DFT results

* GeHBr3 (space group P63): r²SCAN+D3(BJ) unit cell volume (Z = 2) 301.8 Å³
* Ca2Ru2Rh3B4 (space group Fmmm): r2SCAN meta-GGA unit cell volume (Z = 4) 604.1 Å³
* Ba2LuWO6 (space group Fm-3m, no. 225): PET-OMat-S (machine-learned potential) unit cell volume 599.9 Å³, number of atoms in the cell 40
* La2Mn3Si2 (space group P21/c, no. 14): GGA-PBE unit cell volume (28 atoms) 567.6 Å³, volume per atom 20.27 Å³
* PbCaZr2O6 (space group P4/mmm, no. 123): SevenNet-l3i5 (machine-learned potential) unit cell volume 146.8 Å³, number of atoms in the cell 10
* ZnCdAlGa3O8 (space group P-1, no. 2): r2SCAN meta-GGA unit cell volume 148.4 Å³, number of atoms in the cell 14
* BaSrZnTeO6 (space group F-43m, no. 216): r2SCAN meta-GGA unit cell volume (Z = 4) 521.6 Å³, volume per atom 13.04 Å³
* Sc5S4 (space group P-3m1, no. 164): GGA-PBEsol unit cell volume 162.7 Å³, number of atoms in the cell 9
* MgPdF6 (space group Fm-3m, no. 225): GGA-PBEsol unit cell volume (Z = 4) 465.8 Å³
* BaGe2O5 (space group C2/c): HSE06 hybrid DFT unit cell volume 413.3 Å³, number of formula units Z 4
* NaO3Br (space group R3m, no. 160): GGA-PBEsol unit cell volume (hexagonal axes, 15 atoms) 233.2 Å³, volume per atom 15.55 Å³
* PuNiAs (space group P63/mmc, no. 194): r2SCAN meta-GGA unit cell volume (Z = 2) 112.9 Å³
* La8RhIr4 (space group R-3m): r2SCAN meta-GGA unit cell volume (hexagonal axes, 39 atoms) 1229 Å³
* SrOCl (space group C2/m, no. 12): HSE06+D3 unit cell volume 251.7 Å³, number of formula units Z 4, volume per atom 20.97 Å³
* In2GaPAs2 (space group Imm2, no. 44): optB88-vdW unit cell volume 322.1 Å³, number of formula units Z 2
* TaAl (space group R-3m, no. 166): GGA-PBE unit cell volume (hexagonal axes) 104.0 Å³, number of formula units Z 3
* La2Ga4O9 (space group Pbam): r2SCAN meta-GGA unit cell volume 395.7 Å³, number of atoms in the cell 30
* TaGa (space group Cmcm): r2SCAN meta-GGA unit cell volume (8 atoms) 129.4 Å³
* zinc-blende GaAs (space group F-43m): DFT-LDA unit cell volume (Z = 4) 177.7 Å³
* CsRbTe (space group F-43m, no. 216): GGA-PBEsol unit cell volume (12 atoms) 642.1 Å³
* PtPdPb (space group C2/m, no. 12): optPBE-vdW unit cell volume (Z = 4) 230.5 Å³
* Mg6PtZn (space group I4/mmm, no. 139): r2SCAN meta-GGA unit cell volume 305.3 Å³, number of atoms in the cell 16
* HgZn3Te4 (space group Cm, no. 8): GGA-PBEsol unit cell volume 472.2 Å³, number of formula units Z 2
* Cd2P2O7 (space group P-1, no. 2): HSE06 hybrid DFT unit cell volume (Z = 2) 277.0 Å³
* ZrVMoGa4 (space group I-4m2): HSE06 hybrid DFT unit cell volume 218.8 Å³, number of formula units Z 2
* HfTiS2Se2 (space group P2/m, no. 10): rVV10 unit cell volume (6 atoms) 136.5 Å³, volume per atom 22.76 Å³
* Ge3Si5 (space group C2/c): GFN1-xTB (tight binding) unit cell volume (32 atoms) 731.7 Å³
* Rb4CuGe2O7 (space group P-1): r²SCAN+U unit cell volume 275.4 Å³, number of formula units Z 1, volume per atom 19.67 Å³
* PbZnF6 (space group R-3, no. 148): r²SCAN+rVV10 unit cell volume (hexagonal axes) 317.0 Å³, number of atoms in the cell 24, volume per atom 13.21 Å³
* YFeAl4 (space group Pmma, no. 51): r2SCAN meta-GGA unit cell volume (Z = 2) 205.8 Å³
* Hf2Ti3CN4 (space group R-3m, no. 166): SevenNet-l3i5 (machine-learned potential) unit cell volume (hexagonal axes, 30 atoms) 318.7 Å³, volume per atom 10.62 Å³
* BaCaZr2O6 (space group Imm2, no. 44): MACE-MPA-0 (machine-learned potential) unit cell volume 289.9 Å³, number of formula units Z 2